ScMg2Zn3 [P4/mmm] by r2SCAN -> magnetisation μ$_{0M}$ 0.040 T, spin polarization at the Fermi level 19 %
hexagonal Cs$_{3}$Cr$_{2}$Cl$_{9}$ [No. 194] by r2SCAN+U+rVV10 (remark: without LO-TO splitting) -> top zone-centre optical mode 365 1/cm
orthorhombic AgZn$_{2}$GaS$_{4}$ [No. 31] by r2SCAN -> modulus of rigidity (G) 28 GPa, elastic modulus (E) 75 GPa
monoclinic samarium(III) iodate [No. 14] by r2SCAN shifted to the HSE06 gap -> n$_{b}$(589 nm) 1.95, RI at 589 nm (39° from the c axis) 2.00, refractive index at 589 nm for light polarized at 49° to a 2.05
triclinic Li$_{4}$Tl$_{2}$Al$_{2}$Se$_{3}$S$_{5}$ [No. 1] by PBEsol -> formation energy from the elements -0.91 eV/atom
trigonal ZnSnWO$_{6}$ [No. 163] by r2SCAN -> conduction-band effective mass 1.40 m_e
AlB2-type niobium diboride by r2SCAN -> density of states N(E) averaged over approximately E$_{F}$ ± 0.2 eV 0.331 states/eV per atom, average v$_{F}$ 8.520 10⁵ m/s, arithmetic mean of the Voigt and Reuss shear moduli 212.5 GPa, E$_{VRH}$ 514.4 GPa, stiffness matrix element C11 611.0 GPa, stiffness matrix element C12 120.0 GPa [lab value: Young's modulus = 637 GPa (ε, AlB2 type)]
trigonal CaYAu$_{2}$Sn$_{2}$ [No. 164] by PET-MAD-S 1.6 (machine-learned potential) -> bulk modulus K 58 GPa
Mg2In6Ga [C2/m] by r2SCAN -> EFG V$_{zz}$ (Mg) 0.21 ×10²¹ V/m², magnesium electric field gradient (EFG) asymmetry parameter 0.56, magnitude of C$_{Q}$(Mg) 1.02 MHz, Mg NQR frequency ν$_{NQR}$ (highest line) 0.290 MHz, EFG V$_{zz}$ (Ga) -5.15 ×10²¹ V/m², gallium electric field gradient (EFG) asymmetry parameter 0.43
orthorhombic diiron nickel tetraoxide [No. 74] by r2SCAN+U -> modulus of rigidity (G) 73 GPa, elastic modulus (E) 193 GPa [lab value: NiFe2O4 (Fd-3m): Young's modulus = 180 GPa; NiFe2O4 (trevorite, Fd-3m): shear modulus = 71.3 GPa (ultrasonic)]
monoclinic Ni$_{2}$AgS$_{4}$ [No. 10], on the lattice of Pt2AgS4 by PBEsol -> density of states N(E) averaged over approximately E$_{F}$ ± 0.4 eV 0.491 states/eV per atom
InPuBr4 [C2/c] by r2SCAN+U -> net spin moment 0.83 μB per atom